We ran DFT-r2SCAN on AcGaIrO6 in #149 and found that its E_above_hull is 0.0 meV per atom, its energy of cohesion is 5.37 eV/atom, its calculated density is 7.79 g/cm3 and its formation energy E_f calculated with spin–orbit coupling (SOC) is -1.990 eV/atom.
We ran r2SCAN+U on VSb4O12 in P1 and found that its E_above_hull is 69 meV per atom, its calculated density is 5.94 g/cm3 and its formation energy E_f calculated with spin–orbit coupling (SOC) is -1.630 eV/atom.
When C24H46Cl2P2Pd in #2 is calculated with r2SCAN+rVV10, the E_above_hull is 54 meV per atom, the energy of cohesion is 4.29 eV/atom and the calculated density is 1.54 g/cm3.
We ran r2SCAN+rVV10 on C13H9CoN5O5 in C2/c and found that its E_above_hull is 321 meV per atom, its energy of cohesion is 5.18 eV/atom and its calculated density is 2.01 g/cm3.
We ran r2SCAN+rVV10 on Li2ThSnBr8 in P-1 and found that its E_above_hull is 60 meV per atom, its energy of cohesion is 3.63 eV/atom, its calculated density is 4.35 g/cm3 and its formation energy E_f calculated with spin–orbit coupling (SOC) is -1.546 eV/atom.
When Fr2AgCoF6 in Immm is calculated with r2SCAN+U, the E_above_hull is 0.0 meV per atom, the calculated density is 6.84 g/cm3 and the formation energy E_f calculated with spin–orbit coupling (SOC) is -2.352 eV/atom.
We ran r2SCAN+U on Tl2NpBr2Cl4 in C2/m and found that its E_above_hull is 8 meV per atom and its calculated density is 5.31 g/cm3.
We ran r2SCAN+U on Br6CaInPu in #163 and found that its E_above_hull is 9 meV per atom and its calculated density is 4.28 g/cm3.